Simulation summary

- Rh₃IrZn [C2/m, #12]: r²SCAN unit cell volume 275.8 Å³, number of formula units Z 4